First-principles data

Q: What does PBEsol+DMFT give for Cu2Ga2S5 (P-3m1, no. 164)?
A: The electronic heat capacity coefficient γ is 11.286 mJ/(mol K²).

Task: estimate the PBEsol+DMFT result for Ni3Se4 (Fd-3m) (+1% biaxial strain in the (001) plane).
Answer: electronic heat capacity coefficient γ 15.806 mJ/(mol K²)

Q: What does PBEsol+DMFT give for Mn3V9Si4 (Pm-3m, no. 221)?
A: The electronic heat capacity coefficient γ is 63.26 mJ/(mol K²).

Q: What does PBEsol+DMFT give for ScNiGa (Imma, no. 74)?
A: The electronic heat capacity coefficient γ is 4.599 mJ/(mol K²).